DFT results

Compound, Space group, System, Functional, Magnetic-ion contribution to the states at the poorer edge of the DMFT gap (0 if there is no gap or a wide band sets it) [%]
Ca2Fe3RhAs4, P42/mcm, "double counting: fixed, bands: r2scan, kelvin: 600", r2SCAN+DMFT at 600 K with a fixed double counting, 0.00